First-principles data

Compound; Space group; Method; Result
Zr5BiAs2; I4/mcm; r²SCAN; "unscreened plasma energy of free electrons 2.12 eV; least unscreened plasma energy over polarisations 1.96 eV; lowest plasmon 17.75 eV; plasmonic quality −ε1/ε2 at 633 nm 0.04; sunlight absorbed by an opaque piece 46 %; daylight through a 10 nm film 31 %"
Ba2Ag3In4Al; P-4m2; r²SCAN; "unscreened plasma energy of free electrons 4.45 eV; least unscreened plasma energy over polarisations 3.34 eV; lowest plasmon 10.26 eV; plasmonic quality −ε1/ε2 at 633 nm 0.69; sunlight absorbed by an opaque piece 37 %; daylight through a 10 nm film 36 %"
YNi6Ga4; P-6m2; r²SCAN; "unscreened plasma energy of free electrons 3.57 eV; least unscreened plasma energy over polarisations 3.47 eV; lowest plasmon 16.06 eV; plasmonic quality −ε1/ε2 at 633 nm 0.39; sunlight absorbed by an opaque piece 40 %; daylight through a 10 nm film 31 %"
Hf4SiC2S; P-6m2; r²SCAN; "unscreened plasma energy of free electrons 3.92 eV; least unscreened plasma energy over polarisations 2.69 eV; lowest plasmon 20.64 eV; plasmonic quality −ε1/ε2 at 633 nm 0.15; sunlight absorbed by an opaque piece 46 %; daylight through a 10 nm film 30 %"
La5GeS5; C2/m; r2SCAN+rVV10; "unscreened plasma energy of free electrons 2.44 eV; least unscreened plasma energy over polarisations 2.08 eV; lowest plasmon 10.97 eV; sunlight absorbed by an opaque piece 75 %; daylight through a 10 nm film 71 %; width of hyperbolic range 0.00 eV"
Hf2Ta3Ir; P63/mmc; r²SCAN; "unscreened plasma energy of free electrons 3.41 eV; lowest plasmon 20.07 eV; plasmonic quality −ε1/ε2 at 633 nm 0.04; sunlight absorbed by an opaque piece 40 %; daylight through a 10 nm film 17 %; width of hyperbolic range 0.00 eV"
WCo2Ni; I4/mmm; r²SCAN; "unscreened plasma energy of free electrons 3.86 eV; least unscreened plasma energy over polarisations 3.60 eV; lowest plasmon 9.94 eV; sunlight absorbed by an opaque piece 40 %; daylight through a 10 nm film 12 %; width of hyperbolic range 0.00 eV"
YPd8Au2; C2/m; r²SCAN; "unscreened plasma energy of free electrons 3.83 eV; least unscreened plasma energy over polarisations 3.41 eV; plasmonic quality −ε1/ε2 at 633 nm 0.28; sunlight absorbed by an opaque piece 37 %; daylight through a 10 nm film 22 %; width of hyperbolic range 0.00 eV"